Calculated properties

When a Li substitutional on In (Li_In) (6-fold site) in trigonal Pd2In3 (space group #164) (on 1 of 18 sublattice sites) is calculated with DFT-HSE06 (remark: doubtful), the energy of substitution is -0.11 eV.